Calculated properties

* PbTa2O6 in P4/mmm: r2SCAN volume of the unit cell 124.7 Å³, number of formula units Z 1, volume per atom 13.85 Å³
* orthorhombic SnSi2O6 in C222, orthorhombic: PBE volume of the unit cell (Z = 2) 297.5 Å³
* orthorhombic Tl4Te2SeS in Pmc2_1, orthorhombic: optB86b-vdW volume of the unit cell 481.8 Å³, number of formula units Z 2
* orthorhombic ordered W0.5Mo0.5Al in Cmmm, orthorhombic: LDA volume of the unit cell (8 atoms) 118.4 Å³